Computed values

According to PBEsol, AlInO$_3$ (space group No. 155) has a cell volume V (hexagonal axes) of 317.7 Å³ and a number of atoms in the cell of 30.
According to PET-OMat-S (machine-learned potential), TaNi5PdAl (space group P4/mmm) has a unit-cell volume (8 atoms) of 99.08 Å³ and a volume per atom of 12.39 Å³.
At the r2SCAN level, Al$_2$Ca$_3$P$_4$ (space group No. 15) shows a cell volume V (36 atoms) of 801.4 Å³ and a volume per atom of 22.26 Å³.
At the PBEsol level, In (space group No. 64) shows a cell volume V of 222.7 Å³ and a number of atoms in the cell of 8.
At the PET-OMAD-S (machine-learned potential) level, AlAu$_2$Mg (space group No. 194) shows a volume of the conventional unit cell of 140.8 Å³ and a number of atoms in the cell of 8.
At the r2SCAN level, CdGeRb$_2$Te$_6$Zn$_2$ (space group No. 19) shows a unit cell volume of 1662 Å³, a number of formula units Z of 4 and a volume per atom of 34.63 Å³.
At the MACE-MPA-0 (machine-learned potential) level, Al$_4$BP$_5$ (space group No. 119) shows a cell volume of 377.7 Å³ and a number of formula units Z of 2.
According to r2SCAN, ThFe4Co (space group P-6m2) has a volume of the unit cell (6 atoms) of 90.96 Å³ and a volume per atom of 15.16 Å³.
According to PBEsol, Pd$_2$Sn$_2$Sr (space group No. 12) has a cell volume V of 233.1 Å³, a number of atoms in the cell of 10 and a volume per atom of 23.31 Å³.
According to optB86b-vdW, GeTe (space group No. 163) has a unit-cell volume (56 atoms) of 1661 Å³ and a volume per atom of 29.66 Å³.
According to r2SCAN, As$_8$In$_9$N (space group No. 1) has a unit cell volume (54 atoms) of 1441 Å³ and a volume per atom of 26.68 Å³.
According to PBEsol, La$_2$S$_5$Zr (space group No. 62) has a cell volume V of 675.2 Å³, a number of formula units Z of 4 and a volume per atom of 21.10 Å³.
At the PBEsol level, GeNi$_2$ (space group No. 194) shows a volume of the unit cell (6 atoms) of 68.58 Å³ and a volume per atom of 11.43 Å³.
According to BLYP, BInP$_2$ (space group No. 115) has a conventional cell volume (4 atoms) of 77.84 Å³.
At the r2SCAN level, GdPd$_6$Pt (space group No. 225) shows a unit cell volume of 513.3 Å³ and a number of atoms in the cell of 32.
At the r2SCAN level, CPdV$_2$ (space group No. 160) shows a conventional cell volume (hexagonal axes) of 140.7 Å³ and a number of formula units Z of 3.
According to PBEsol, ordered Sn$_{0.75}$Ge$_{0.25}$O$_2$ (space group No. 65) has a cell volume V (24 atoms) of 275.0 Å³ and a volume per atom of 11.46 Å³.
According to r2SCAN+SOC, Ge$_3$Lu$_4$S$_4$Si (space group No. 121) has a volume of the conventional unit cell of 466.1 Å³, a number of formula units Z of 2 and a volume per atom of 19.42 Å³.
According to r2SCAN, ScGeNO2 (space group Imma) has a unit cell volume (20 atoms) of 201.0 Å³ and a volume per atom of 10.05 Å³.
At the rMS-RPBEl level, Ti3Ni (space group P4/mmm) shows a unit-cell volume (4 atoms) of 61.27 Å³.
At the PBEsol level, CdHgS$_3$Zn (space group No. 156) shows a unit cell volume (Z = 1) of 138.5 Å³.
According to PET-OMat-S+D3(BJ) (machine-learned potential), CsCdF3 (space group Pm-3m) has a cell volume (5 atoms) of 92.87 Å³.
At the PBE level, α-AlF$_3$ (space group No. 167) shows a unit-cell volume (hexagonal axes) of 278.6 Å³ and a number of formula units Z of 6.
According to EAM (force field), Al$_4$TiW (space group No. 38) has a unit cell volume (12 atoms) of 204.6 Å³ and a volume per atom of 17.05 Å³.
At the MACE-MPA-0 (machine-learned potential) level, Mg$_4$S$_4$SeZn (space group No. 160) shows a volume of the conventional unit cell (hexagonal axes) of 701.2 Å³ and a number of formula units Z of 3.
At the PBE level, NbSi$_8$W$_3$ (space group No. 12) shows a cell volume of 334.4 Å³ and a number of formula units Z of 2.
According to r2SCAN+rVV10, Sn5PoTe4 (space group R3m) has a volume of the conventional unit cell (hexagonal axes) of 970.8 Å³, a number of atoms in the cell of 30 and a volume per atom of 32.36 Å³.
At the HSEsol level, vacancy-ordered double perovskite Br$_6$Rb$_2$Se shows a unit cell volume of 1150 Å³, a number of atoms in the cell of 36 and a volume per atom of 31.93 Å³.
At the SG4 level, Al$_2$Pd$_5$Y (space group No. 139) shows a unit cell volume of 246.4 Å³ and a number of formula units Z of 2.
According to PBEsol, N$_{12}$Re$_4$W$_3$Zr (space group No. 12) has a volume of the unit cell of 438.8 Å³ and a number of formula units Z of 2.
According to r2SCAN0, benitoite-type KMgO$_9$P$_3$ has a unit cell volume (28 atoms) of 367.4 Å³.
According to PET-MAD-S 1.6 (machine-learned potential), Br$_2$PPb$_2$Rb (space group No. 187) has a unit cell volume (6 atoms) of 194.0 Å³.